First-principles data

DFT (LDA) gives ZrPtSSe3 (Pm, monoclinic) (remark: doubtful) an electron effective mass m* of 0.44 m₀.
r2SCAN+D3(BJ) gives C7H3IN4 (P21) (at 4.5 GPa) (remark: doubtful) an electron effective mass m* of 3.05 m₀.
DFT-r2SCAN gives ZnGeO3 (Pmma, orthorhombic) an electron effective mass m* of 0.32 m₀.
DFT-r2SCAN gives Ba3Pd2ThO9 (P-3m1, trigonal) an electron effective mass m* of 0.37 m₀.
DFT-r2SCAN gives Ta4Ir5P5 (I-4, tetragonal) (pressurized to 4 GPa) (remark: doubtful) an electron effective mass m* of 0.38 m₀.
SCAN gives Li2CaSi (F-43m, cubic) an electron effective mass m* of 0.35 m₀.
r2SCAN+rVV10 predicts that C12H15NOS (P-1, triclinic) has an electron effective mass m* of 2.70 m₀.
DFT-r2SCAN predicts that ScInSe2O6F2 (Pm, monoclinic) has an electron effective mass m* of 1.63 m₀.
SCAN predicts that CsLuCdSe3 (Cmcm, orthorhombic) (at the lattice parameters of CsLuCdTe3) has an electron effective mass m* of 0.24 m₀.
mTASK gives Mg2CdZn3Te6 (P3m1, trigonal) an electron effective mass m* of 0.20 m₀.
r2SCAN, over all directions predicts that Bi4GeS7 (P-3m1, trigonal) has an electron effective mass m* of 0.28 m₀.
DFT-r2SCAN gives Ca2YBiO6 (R3, rhombohedral) an electron effective mass m* of 0.78 m₀.